orthorhombic Al1 Ge1 Te3 (space group Cmc2_1) was studied in r2SCAN+rVV10, where its reflectance (450 nm) equals 41 %, its reflectance (550 nm) equals 36 %, its reflectance (633 nm) equals 30 % and its reflectance (650 nm) equals 31 %.